Computed values

Calculations on tetragonal La2Cu (I4/mmm, #139) with r2SCAN yield a reflectivity (450 nm) of 58 %, a reflectivity (550 nm) of 63 %, a reflectivity (633 nm) of 63 % and a reflectivity (650 nm) of 62 %.
With r2SCAN with HSE06 band edges, we obtain for fluorine substituting for oxygen (F_O) in double perovskite Ba2InSbO6 (at the allowed chemical potentials that minimize its formation energy) (remark: further charges may be stable) a formation energy at the VBM for charge state +1 of -1.89 eV and a formation energy at the VBM for charge state 0 of 0.72 eV.